Simulation summary

| Crystal | Symmetry | Method | Result |
|---|---|---|---|
| rhombohedral Bi(01-12) on top of tetragonal MnF2(100) | - | r²SCAN+rVV10 | d_min (film–substrate) 2.84 Å; interface dipole (ID) -0.35 eV |
| tetragonal Y4ScSb5 | I4/m, no. 87 | r²SCAN+rVV10 | electronic density of states N(E_F) with SO coupling 0.12 per eV per atom |